Calculated properties

Q: What does MS0 give for ZrCu2Al (space group P6_3/mmc, no. 194)?
A: The average DOS within approximately ±0.2 eV of the Fermi level is 0.350 states/eV per atom.

Q: What does PET-OMat-S (machine-learned potential) give for Y6GaSb2 (space group P-62m, no. 189)?
A: The incompressibility is 59 GPa.

Q: What does r2SCAN give for Na2MnUN4 (space group P2/m, no. 10)?
A: The energy above the hull (EAH) is 9 meV atom⁻¹, the cohesion energy is 4.58 eV/atom, the crystal density is 6.59 g cm⁻³ and the formation enthalpy with spin-orbit coupling is -0.858 eV/atom.

Q: What does r²SCAN+rVV10 give for BaY2Te4 (space group Pnma)?
A: The electron DOS mass mde is 0.54 m₀, the conduction-band effective DOS at 300 K is 1e+19 cm^-3, the energy separation to the next conduction band is 0.21 eV, the hole mass is 0.53 m₀, the valence band DOS mass is 0.82 m₀ and the valence band effective density of states Nv at 300 K is 1.9e+19 cm^-3.

Q: What does r2SCAN give for Ba3In2O6 (space group I4/mmm, no. 139) (+1% (110) biaxial strain)?
A: The strain along the (110) plane normal is -0.592 %.

Task: estimate the r²SCAN+rVV10 result for an arsenic dopant on a magnesium site (4-fold site) in magnesium boron nitride (space group P6_3/mmc, no. 194) (1 out of 18) (remark: doubtful: the moment doesn't fit the electron count, so bands are partly filled on this k-mesh).
Answer: M_tot per cell 0.875 μB and largest on-site spin moment 0.156 μB

Task: estimate the HSE06 result for Ta2TeSe2 (space group C2/m, no. 12).
Answer: theoretical band-gap energy (incl. SOC) 0.00 eV

Q: What does r2SCAN give for a randomly mixed alloy of Mo0.25W0.75O3 (space group P2_1/c, no. 14)?
A: The V/N is 13.4 Å^3/atom.

Task: estimate the r2SCAN result for Ni4RhPt5 (space group P4/mmm, no. 123).
Answer: elastic shear modulus 106 GPa, Young modulus 277 GPa, Poisson's ratio (μ) 0.31, crystal density 16.2 g cm⁻³, bulk modulus B 238 GPa and A^U 0.48

Q: What does r2SCAN give for Hg3Be2S5 (space group R3m, no. 160) (uniaxial strain ε = -2% along [0001])?
A: The unit cell dimension a is 3.867 Å, the length of lattice vector c is 48.54 Å, the crystal density is 6.183 g cm⁻³, the average nearest-neighbour interatomic distance is 2.271 Å, the shortest Be–neighbor distance in the first coordination shell is 2.023 Å and the largest Be–ligand distance in the first coordination shell is 2.313 Å.

Q: What does r2SCAN give for Ca2Au5Ga3 (space group P-4m2, no. 115)?
A: The spectral reflectance R(λ) at 450 nm is 54 %, the spectral reflectance R(λ) at 550 nm is 61 %, the spectral reflectance R(λ) at 633 nm is 58 % and the spectral reflectance R(λ) at 650 nm is 60 %.

Task: estimate the r2SCAN result for the (10-11) surface of SrPd2Cu3 (space group P6/mmm) (ending in Pd over SrCu2).
Answer: work function Φ 3.56 eV

Q: What does r²SCAN with HSE06 band edges give for a lithium dopant on a cadmium site in Cu2CdGeTeS3 (space group Cm, no. 8) (under the most favorable growth conditions for the defect)?
A: The energy of defect formation with the Fermi level at the gap centre is 0.23 eV.

Task: estimate the HSE06 result for a lanthanum dopant on a hafnium site neighboring a carbon dopant on an oxygen site in baddeleyite-type hafnia (remark: the host may rearrange around C_O–La_Hf(+5); C_O–La_Hf(+5) may not be converged).
Answer: total magnetic moment in charge state +5 0 μB

Q: What does PBEsol give for Zr4CSb2P (space group P-3m1, no. 164)?
A: The average DOS within approximately ±0.2 eV of the Fermi level is 0.539 states/eV per atom, the GH is 51.17 GPa, the Young's modulus E in the Hill approximation is 136.4 GPa, the stiffness matrix element C11 is 162.6 GPa, the stiffness matrix element C12 is 119.6 GPa and the stiffness matrix element C13 is 112.8 GPa.

Task: estimate the r²SCAN+rVV10 with HSE06 band edges result for a barium vacancy in BaCaMgAsP (space group Cmc2_1, no. 36) (under the most favorable growth conditions for the defect).
Answer: defect formation energy of the +2 charge state for EF at the valence band edge 3.52 eV, defect formation energy of the 0 charge state for EF at the valence band edge 3.14 eV, defect formation energy of the -1 charge state for EF at the valence band edge 3.16 eV and defect formation energy of the -2 charge state for EF at the valence band edge 3.25 eV